According to HSE06, a Li interstitial in GaN (gallium nitride) has a net spin moment (charge +1) of 0 μB.
At the r²SCAN level, SrGa3Ge (I4mm) shows a quadrupole coupling size (Ge) of 6.99 MHz and a highest NQR line (Ge) of 1.17 MHz.